DFT results

monoclinic tantalum chloride TaCl4 (space group C2/m, #12) was studied in r²SCAN0, where its unit cell volume (20 atoms) equals 524.2 Å³.
trigonal Pb4Cd2Se5Te (space group P-3m1, #164) was studied in DFT-PBEsol, where its unit cell volume equals 324.6 Å³ and its number of formula units Z equals 1.
Within hybrid DFT (HSE06), tetragonal copper magnesium nickel oxide CuMgNi2O4 (space group I4/mcm, #140) is found to have a unit cell volume (32 atoms) of 296.0 Å³.
cubic intermetallic MgAg2Zn (space group Fm-3m, #225) was studied in DFT (r2SCAN), where its unit cell volume equals 264.8 Å³, its number of formula units Z equals 4 and its volume per atom equals 16.55 Å³.